Calculated properties

With r2SCAN+DMFT at 600 K with a fixed double counting, we obtain for rhombohedral Na$_4$PbTi$_3$(CN$_2$)$_8$ in R-3m (double counting: fixed, bands: r2scan, kelvin: 600) a magnetic ions' share of the states at the poorer edge of the gap by DMFT, taken as 0 if there is no gap or a wide band sets it of 0.00 %.
Calculations on trigonal ZrTa$_2$C$_3$ in P-3m1 (double counting: fixed, bands: pbesol, kelvin: 600) with PBEsol+DMFT at 600 K with a fixed double counting yield a magnetic ions' share of the states at the poorer edge of the gap by DMFT, taken as 0 if there is no gap or a wide band sets it of 0.00 %.
Calculations on rhombohedral Sc$_3$Fe$_7$B$_2$ in R-3m (u: 5.6, double counting: fixed, bands: pbesol, kelvin: 600) with PBEsol+DMFT at 600 K with U = 5.6 eV and a fixed double counting yield a magnetic ions' share of the states at the poorer edge of the gap by DMFT, taken as 0 if there is no gap or a wide band sets it of 0.00 %.
With r2SCAN+DMFT at 600 K with a fixed double counting, we obtain for tetragonal Fe$_5$Ni$_2$ in I4/mmm a magnetic ions' share of the states at the poorer edge of the gap by DMFT, taken as 0 if there is no gap or a wide band sets it of 0.00 % and a mean lasting moment of the Fe atoms by DMFT of 1.90 μB.
With PBEsol+DMFT at 600 K with a fixed double counting, we obtain for cubic V$_3$Fe$_4$Ga in Im-3m (double counting: fixed, bands: pbesol, kelvin: 600) a magnetic ions' share of the states at the poorer edge of the gap by DMFT, taken as 0 if there is no gap or a wide band sets it of 0.00 %.
Calculations on β-Nb$_2$N with PBEsol+DMFT at 600 K with a fixed double counting yield a magnetic ions' share of the states at the poorer edge of the gap by DMFT, taken as 0 if there is no gap or a wide band sets it of 0.00 %.
Calculations on cubic CsCrN$_2$ in Fd-3m (double counting: fixed, bands: r2scan, kelvin: 600) with r2SCAN+DMFT at 600 K with a fixed double counting yield a magnetic ions' share of the states at the poorer edge of the gap by DMFT, taken as 0 if there is no gap or a wide band sets it of 0.00 %.
Calculations on Li3Fe2O5 in P-1 (double counting: following, bands: pbesol, kelvin: 600) with PBEsol+DMFT at 600 K yield a magnetic ions' share of the states at the poorer edge of the gap by DMFT, taken as 0 if there is no gap or a wide band sets it of 31 %.